Crystal  Symmetry  System  Functional  Remark  Result
zircon-type ScVO4  I41/amd  Mg_Sc center, at the defect's most favorable μ limit  r²SCAN with HSE06 band edges  -  formation energy with Fermi level at valence band top (charge +1) 1.34 eV; formation energy with Fermi level at valence band top (charge -1) 3.15 eV
Rb2Hg2SnTe4  C2/m  In_Sn center, at the defect's most favorable μ limit  r²SCAN+rVV10 with HSE06 band edges  further charges may be stable  formation energy with Fermi level at valence band top (charge +1) 0.26 eV